According to CHGNet 0.3.0+D3(BJ) (machine-learned potential), Ba2O5W (space group Pnma) has a volume of the conventional unit cell of 500.7 Å³ and a number of atoms in the cell of 32.